Compound  Space group  Method  Result
Ru3Co3Rh2  Pmm2  MACE-MPA-0 (machine-learned potential)  unit-cell volume 103.1 Å³; number of atoms in the cell 8; volume per atom 12.88 Å³
calcite-type aluminum orthoborate  -  vdW-DF-C09  cell volume V (hexagonal axes, 30 atoms) 239.8 Å³